DFT results

AgOsCl5 [C2/c] was studied in r2SCAN+rVV10 shifted to the HSE06 gap, where its refractive index at 589 nm (along b) equals 2.27, its refractive index at 589 nm (at 53° from a) equals 2.61 and its refractive index at 589 nm (at 33° from c) equals 2.82.
Sn2SeO5 [P-42_1c, #114] (at the lattice parameters of Sn2SO5) was studied in HSE06 hybrid DFT, where its calculated smallest direct gap equals 3.947 eV.
ZrSrP2(10-11) surface [R-3m, #166] (terminated by half a layer of Sr over P) was studied in r2SCAN meta-GGA, where its tensile surface stress averaged over directions equals 0.5 N/m.
Within r2SCAN meta-GGA, ordered Cd0.5Zn0.5S(112) surface [P-4m2, #115] (terminated by S over CdZn) is found to have a tensile surface stress averaged over directions of 0.1 N/m.